Simulation summary

Compound & Symmetry & Functional & Result \\
\hline
LaFeSi$_{2}$ & Cmcm, no. 63 & PBEsol+DMFT & linear specific heat coefficient γ 6.904 mJ/(mol K²) \\
Ca$_{3}$RhIn$_{2}$ & C2/c, no. 15 & r2SCAN & E$_{hull}$ 71 meV per atom; crystal binding energy relative to isolated atoms 3.23 eV per atom; total DOS at the Fermi energy 0.42 per eV per atom; band value of the electronic specific heat coefficient 6.00 mJ/(mol K²); mass density 4.64 g/cm3 \\
bulk Pd$_{2}$Al$_{3}$ & - & r2SCAN & volume change relative to the constituent elements 2.44 %; formation energy relative to the pure elements -390.5 kJ/mol; energy with respect to the most stable combination of other phases -20.5 kJ/mol; Young's modulus 189 GPa; K 141 GPa; shear modulus 74 GPa \\
La$_{3}$Cu$_{4}$P$_{4}$O$_{2}$ & I4/mmm, no. 139 & r2SCAN & phonon contribution to the entropy (T = 50 K) 44 J/(mol K); phonon contribution to the entropy (T = 100 K) 136 J/(mol K); phonon contribution to the entropy (T = 200 K) 294 J/(mol K); phonon contribution to the entropy (T = 298 K) 406 J/(mol K); phonon contribution to the entropy (T = 600 K) 621 J/(mol K); phonon contribution to the entropy (T = 1000 K) 784 J/(mol K) \\